DFT results

compound; symmetry; case; method; remark; result
GdIBr; P6_3mc; transition: either; HSE06 fit to orders; -; "T_ord^MFA (HSE06 total-energy mapping) 772 K; HSE06 Weiss constant from a fit to ordered spin states 772 K; HSE06 spin-wave bandwidth from exchange constants fitted to magnetic orderings 79 meV"
KMnMo2O8; P-1; -; r2SCAN+U; -; "modulus of the manganese nuclear quadrupole coupling e²Qq/h 20.9 MHz; highest nuclear quadrupole resonance frequency of manganese 6.26 MHz; electric field gradient Vzz at Mo -2.37 ×10²¹ V/m²; EFG asymmetry parameter η at the Mo site 0.39; modulus of the molybdenum nuclear quadrupole coupling e²Qq/h 1.26 MHz; highest nuclear quadrupole resonance frequency of molybdenum 0.368 MHz"
Ni5AlSb; P4/mmm; -; r²SCAN; -; "mean Bader effective charge QB of Ni -0.45 e; mean Bader effective charge QB of Al 2.05 e; mean Bader effective charge QB of Sb 0.20 e"
hafnium pyroarsenate (HfAs2O7); P2_1/c; V_{O}, site 4e at 0.46 0.07 0.36, in the growth that favours it most; r2SCAN with HSE06 band edges; further charges may be stable; "formation energy (charge +2, Fermi level at VBM) -3.06 eV; formation energy (charge +1, Fermi level at VBM) -0.67 eV; formation energy (charge 0, Fermi level at VBM) 1.10 eV"
Zr2IrPtGeSb; Pmm2; -; r²SCAN; -; incompressibility 157 GPa
Nb3In deposited on SiGe(001); -; -; r2SCAN with HSE06 band edges; this method failed its lab check; "n-type SBH 0.48 eV; p-type SBH 0.55 eV"
HfFeAl4; Pmma; -; r²SCAN; -; absolute value of the spin moment μS at the Fe site (SOC included) 0.78 μ_B
olivine-type Ca2SnS4; -; electrons in the conduction band; HSE06 + SOC; -; "thermopower at 900 K for a doping level of 1e+18 cm⁻³ -690 μV K⁻¹; thermopower at 900 K for a doping level of 1e+19 cm⁻³ -492 μV K⁻¹; thermopower at 900 K for a doping level of 1e+20 cm⁻³ -294 μV K⁻¹; thermopower at 900 K for a doping level of 1e+21 cm⁻³ -105 μV K⁻¹"
LiCd3InS5; Pm; -; r2SCAN+rVV10; -; "shear modulus G 15 GPa; E 41 GPa"
Pt3Ga2Si4; P-3m1; -; r²SCAN; -; formation energy from the elements -0.54 eV atom⁻¹
AgIn(SeO4)2; R-3; -; r²SCAN; has imaginary modes; "phonon ω_min (imaginary modes negative) -28 cm-1; phonon cutoff frequency 960 cm-1; highest LO phonon frequency at Γ 960 cm-1"
Zr2Zn2Al; P4/mbm; -; r²SCAN; -; "unscreened free-carrier plasma energy ħω_p 3.31 eV; smallest principal Drude plasma energy ħω_p 3.14 eV; energy of the lowest-lying plasmon 15.34 eV; percentage of solar radiation absorbed by an opaque slab 44 %; fraction of daylight transmitted by a 10-nm-thick film 21 %; width of the hyperbolic region 0.00 eV"
CaNiPtSi2; I-4m2; -; r²SCAN; -; resistivity–mean free path product along the worst axis 13.5 ×10⁻¹⁶ Ω m²
Ca3P6O6N8; P-3; electrons in the conduction band; HSE06 + SOC; -; "thermopower at 900 K for a doping level of 1e+18 cm⁻³ -641 μV K⁻¹; thermopower at 900 K for a doping level of 1e+19 cm⁻³ -443 μV K⁻¹; thermopower at 900 K for a doping level of 1e+20 cm⁻³ -255 μV K⁻¹; thermopower at 900 K for a doping level of 1e+21 cm⁻³ -107 μV K⁻¹"
RbSrNpBr6; P-31c; -; r2SCAN+U; -; "absolute value of the spin moment μS at the Np site (SOC included) 3.65 μ_B; total spin magnetic moment with spin-orbit coupling 3.88 μB per formula unit"
CuInSn; P4_2/mmc; -; GGA-PBEsol; -; lowest Γ-point phonon frequency excluding acoustic modes (imaginary reported as negative) 65.16 cm-1
GaGe2Bi; I-42d; on the lattice of GaGe2Sb; HSE; -; calculated energy band gap 0.00 eV
Pd5Ag7Sn3Sb; Pm; Pb_{Ag} (site 6 of 7), 1 in 14; HSE; -; DOS near EF (about ±0.4 eV) 0.301 states/eV per atom
In2AsPS6; Pmmn; -; optPBE-vdW; -; formation energy from the elements -0.28 eV atom⁻¹
Ag2Sc2TiS6; P-31m; electrons in the conduction band; r2SCAN + SOC; The undoped crystal's own electrons and holes change the coefficient by 10 μV/K or more up to 10¹⁸ per cm³ at 600 K and up to 10¹⁹ at 900 K, and the second set's often at heavier doping and lower temperature too. Those values, of which some even have their sign reversed, hang on the gap, and on giving electrons and holes the same relaxation time. r2SCAN usually makes a gap too narrow. HSE06 gives these bands a gap of 1.23 eV; "maximum S²σ/τ at 300 K 12 ×10¹⁰ W/(m K² s); maximum S²σ/τ at 600 K 27 ×10¹⁰ W/(m K² s); maximum S²σ/τ at 900 K 38 ×10¹⁰ W/(m K² s)"
CaZn4; Cmcm; -; r²SCAN; -; "450 nm reflectance 68 %; 550 nm reflectance 71 %; 633 nm reflectance 76 %; 650 nm reflectance 76 %"
Sb2AsSe2; C2/m; -; r2SCAN+rVV10; -; "electric field gradient Vzz at As -9.66 ×10²¹ V/m²; EFG asymmetry parameter η at the As site 0.67; modulus of the arsenic nuclear quadrupole coupling e²Qq/h 72.6 MHz; highest nuclear quadrupole resonance frequency of arsenic 38.9 MHz"
CsC10; Im-3; at 600 K; r²SCAN; -; "median phonon mean free path for heat conduction 11 nm; thermal-conductivity-weighted median phonon group velocity 1.4 km/s; median lifetime of heat-carrying phonons 9.2 ps"
C6H3F5O3Se; P-1; at 1 GPa; HSE06+D3(BJ); -; calculated lowest direct bandgap 4.771 eV